Compound & Symmetry & System & Method & Result \\
\hline
Mg2Zr3Rh3 & #193 & - & r²SCAN & C11 181 GPa; C12 111 GPa; C13 91.2 GPa; C33 192 GPa; C44 30.8 GPa \\
CaV2O6 & C2/m & V 2p core level, reference: vanadium, in space group 229 & r²SCAN & binding energy EB (E_VBM = 0) 514.53 eV; ΔBE 2.43 eV; initial-state BE shift 0.37 eV; final-state contribution to the CLS 2.06 eV \\